First-principles data

Formula  Space group  Method  Result
WMoRu₅Ag  No. 38  PBEsol  cell volume (16 atoms) 225.7 Å³
Fe2MnNi5  Pmmm  PBE  volume of the unit cell (Z = 1) 91.66 Å³; volume per atom 11.46 Å³
PrCrSe₃  No. 221  PBEsol  unit-cell volume 110.6 Å³; number of formula units Z 1
MoB₂O₆  No. 8  r²SCAN+rVV10  unit cell volume (Z = 2) 221.9 Å³
CoIrAl₂  No. 139  PBEsol  volume of the unit cell 199.4 Å³; number of formula units Z 4
ZrGa2F8  C2/m  PET-MAD-S 1.6 (machine-learned potential)  cell volume V (Z = 2) 308.6 Å³
SrPt₂Zn₄  No. 136  PBEsol  unit cell volume 242.4 Å³; number of atoms in the cell 14
PbSnSTe  P21/m  HSE06  unit cell volume 237.6 Å³; number of atoms in the cell 8
Ta2VRu3  Cmmm  PBE  volume of the conventional unit cell 183.6 Å³; number of atoms in the cell 12
Th₂O₂NH  No. 115  r2SCAN  unit cell volume 87.90 Å³; number of formula units Z 1
ordered IrIn₀.₅Ga₀.₅  No. 123  PBEsol  unit cell volume (4 atoms) 60.57 Å³
anyuiite (AuPb₂)  -  SevenNet-l3i5 (machine-learned potential)  unit cell volume (12 atoms) 324.2 Å³